Simulation summary

ZrHSe [Cm]
functional: G0W0@r2SCAN
lifetime of electrons at 2 eV by G0W0: 6.0 fs
inelastic mean free path of electrons at 2 eV by G0W0: 1.8 nm